ZnAlF5 in Cmcm
functional: r2SCAN
magnetic moment per formula unit: 0.00 μB

OsMnVSi in F-43m, cubic
functional: PBE
magnetic moment per formula unit: 0.00 μB

RhTa in Pmma, orthorhombic
functional: r2SCAN
magnetic moment per formula unit: 0.00 μB

C15H14Cl2CuN6O2 in P-1
functional: r2SCAN+rVV10
magnetic moment per formula unit: 1.00 μB

Pd₃NiFe₈ in P4/mmm, tetragonal
functional: r2SCAN
magnetic moment per formula unit: 25.17 μB

VTiO₃ in R3c, rhombohedral
functional: PBEsol
remark: not the ground state
magnetic moment per formula unit: 1.36 μB

Sr₅Ag₆HgAs₆O₂₄ in P-1, triclinic
functional: r2SCANh
magnetic moment per formula unit: 0.00 μB

AlReW₇Si₃ in C2, monoclinic
functional: r2SCAN
magnetic moment per formula unit: 0.00 μB

KHCO2 in Imm2
functional: r2SCAN
magnetic moment per formula unit: 0.00 μB

RhMnThP₂ in P4₂/mmc, tetragonal
functional: r2SCAN
magnetic moment per formula unit: 0.00 μB

OsLa₂ in Pnnm, orthorhombic
functional: PBE
magnetic moment per formula unit: 0.00 μB

Cr7MnSi16 in P4/mmm
functional: r2SCAN
magnetic moment per formula unit: 0.00 μB

orthorhombic dicobalt phosphide
functional: r2SCAN
magnetic moment per formula unit: 0.00 μB

Sc₄Te₅Se in C2/m, monoclinic
functional: r2SCAN+rVV10
magnetic moment per formula unit: 0.00 μB

K2AgAu in Amm2
functional: r2SCAN
magnetic moment per formula unit: 0.00 μB

Cu₃Rb₃As₂ in P6₃mc, hexagonal
functional: r2SCAN+rVV10
magnetic moment per formula unit: 0.00 μB

Heusler ScNi2Sn in Fm-3m
functional: r2SCAN+rVV10
magnetic moment per formula unit: 0.00 μB

Zn₃NiMn₂ in P4/mmm, tetragonal
functional: BLYP
remark: another spin order may be lower
magnetic moment per formula unit: 5.66 μB

Heusler SnCo₂Ti
functional: vdW-DF-cx
magnetic moment per formula unit: 1.71 μB

Ga₂CuMn₄ in I4/mmm, tetragonal
functional: r2SCAN
magnetic moment per formula unit: 0.00 μB

CrBiS₂Br₂ in Pmm2, orthorhombic
functional: vdW-DF2
remark: another spin order may be lower
magnetic moment per formula unit: 3.0 μB

Au₂NiAs₂ in P2₁/c, monoclinic
functional: r2SCAN+rVV10
magnetic moment per formula unit: 0.00 μB

Hf₄BN₃ in Pm-3m, cubic
functional: r2SCAN
magnetic moment per formula unit: 0.00 μB

MoZr2VN4 in P4mm
functional: LDA
remark: another spin order may be lower
magnetic moment per formula unit: 0.85 μB

GdIr3Pt2 in Cmmm
functional: r2SCAN
remark: another spin order may be lower
magnetic moment per formula unit: 6.88 μB

Al₃Fe₇ in C2/m, monoclinic
functional: r2SCAN+rVV10
magnetic moment per formula unit: 17.07 μB

MnNdN₂ in Pmmn, orthorhombic
functional: r2SCAN
remark: 4f moments left out
magnetic moment per formula unit: 0.00 μB

Mn₅B₂Si in I4/mcm, tetragonal
functional: WC
magnetic moment per formula unit: 7.68 μB

arsenic telluride in P2₁/c, monoclinic
functional: r2SCAN+rVV10
magnetic moment per formula unit: 0.00 μB

SnZn₁₅Si₁₆As₁₆P₁₆ in C2, monoclinic
functional: HSEsol
magnetic moment per formula unit: 0.00 μB

cubic zirconium trialuminide
functional: r2SCAN
magnetic moment per formula unit: 0.00 μB

Ta₂O₂N in P-3, trigonal
functional: r2SCAN
magnetic moment per formula unit: 0.00 μB